Calculated properties

[HSE06] amorphous Si2N2O, electrons trapped by the film itself, mean over sites (remark: this method missed its lab check in oxides; a learned potential made the glass; often inside a band): vertical level above valence band (charge -1 to -2) = 5.33 eV, vertical level below conduction band (charge -1 to -2) = -0.64 eV
[HSE06] a-O-Hf (33.3 at.% Hf, balance O), holes trapped by the film itself, ⟨…⟩ over sites (remark: this method missed its lab check; a learned potential made the glass): vertical level above valence band (charge +1 to 0) = 2.80 eV, vertical level below conduction band (charge +1 to 0) = 2.82 eV
[HSE06] a-O-Zr (33.3 at.% Zr, balance O), Ir substituting for Zr, ⟨…⟩ over sites (remark: this method missed its lab check; a learned potential made the glass): vertical level above valence band (charge -3 to -2) = 2.49 eV, vertical level below conduction band (charge -3 to -2) = 2.72 eV
[HSE06] a-O-Si-N (36.4 at.% Si and 18.2 at.% N, balance O), native N interstitial, ⟨…⟩ over sites (remark: this method missed its lab check in oxides; a learned potential made the glass; HSE06 spreads holes too much in silica; often inside a band): vertical level above valence band (charge 0 to +1) = -0.25 eV, vertical level below conduction band (charge 0 to +1) = 5.78 eV
[HSE06] a-O-Y (40 at.% Y, balance O), Zr substituting for Y, ⟨…⟩ over sites (remark: this method missed its lab check; a learned potential made the glass): vertical level above valence band (charge 0 to +1) = 3.59 eV, vertical level below conduction band (charge 0 to +1) = 1.62 eV
[HSE06] a-O-La-Hf (18.2 at.% La and 18.2 at.% Hf, balance O), native O interstitial, ⟨…⟩ over sites (remark: this method missed its lab check; a learned potential made the glass; only 1 of 6 sites gave a value): vertical level above valence band (charge -1 to 0) = -0.13 eV, vertical level below conduction band (charge -1 to 0) = 5.53 eV
[HSE06] a-O-Hf-Si (16.7 at.% Hf and 16.7 at.% Si, balance O), In substituting for Si, ⟨…⟩ over sites (remark: this method missed its lab check; a learned potential made the glass; often inside a band): vertical level above valence band (charge -2 to -3) = 5.83 eV, vertical level below conduction band (charge -2 to -3) = 0.12 eV
[HSE06] a-O-Al-Mg (28.6 at.% Al and 14.3 at.% Mg, balance O), interstitial H atom, ⟨…⟩ over sites (remark: this method missed its lab check; a learned potential made the glass; only 1 of 6 sites gave a value): vertical level above valence band (charge 0 to -1) = 5.06 eV, vertical level below conduction band (charge 0 to -1) = 0.28 eV
[HSE06] a-O-Ga (40 at.% Ga, balance O), Mg substituting for Ga, ⟨…⟩ over sites (remark: this method missed its lab check; a learned potential made the glass): vertical level above valence band (charge 0 to -1) = 2.85 eV, vertical level below conduction band (charge 0 to -1) = 0.92 eV
[HSE06] a-O-La-Al (20 at.% La and 20 at.% Al, balance O), Ta substituting for La, ⟨…⟩ over sites (remark: this method missed its lab check; a learned potential made the glass; only 1 of 6 sites gave a value): vertical level above valence band (charge 0 to -1) = 5.65 eV, vertical level below conduction band (charge 0 to -1) = -0.35 eV
[HSE06] a-O-W (25 at.% W, balance O), electrons trapped by the film itself, ⟨…⟩ over sites (remark: this method missed its lab check; a learned potential made the glass; only 1 of 6 sites gave a value): vertical level above valence band (charge -1 to -2) = 4.26 eV, vertical level below conduction band (charge -1 to -2) = -0.41 eV